DFT results

Rb2PbSnO3 in R3m / r²SCAN / total spin moment: 0.00 μB per formula unit
MgCr2Se4 in Fd-3m / PBEsol+U / total spin moment: 6.00 μB per formula unit
PbSiO3 in P21/c / r²SCAN / total spin moment: 0.00 μB per formula unit
NaHf3N4 in P63/mmc / GGA-PBEsol / total spin moment: 0.00 μB per formula unit
Cr3MnIn2 in P4mm / GGA-PBEsol (remark: doubtful; another spin order may be lower) / total spin moment: 0.92 μB per formula unit
SnC2NH8I3 in Pm / optB86b-vdW / total spin moment: 0.00 μB per formula unit
Ba2HoCu2CoO7 in Pmc21 / r²SCAN+U (remark: 4f moments left out) / total spin moment: 0.00 μB per formula unit
copper(II) hexafluorozirconate in I4/m / optB88-vdW (remark: other calculations of this phase find no net moment) / total spin moment: 1.00 μB per formula unit
NaB3O5 in P21 / r²SCAN+rVV10 / total spin moment: 0.00 μB per formula unit
InAlNbSe5 in P1 / r²SCAN+rVV10 (remark: the magnetic order is undecided) / total spin moment: 0.91 μB per formula unit
Nb3Mo2C in C2/m / r²SCAN / total spin moment: 0.00 μB per formula unit
CrFeB4 in P6/mmm / r²SCAN+SOC (remark: another spin order may be lower) / total spin moment: 3.00 μB per formula unit
YAl2ThO5N in Pmc21 / r²SCAN / total spin moment: 0.00 μB per formula unit
cubic perovskite BaPaO3 / r²SCAN / total spin moment: 0.00 μB per formula unit
dilithium selenide in P4/nmm / HSEsol / total spin moment: 0.00 μB per formula unit
Cs2Pd3S4 in Fmmm / r²SCAN+rVV10 / total spin moment: 0.00 μB per formula unit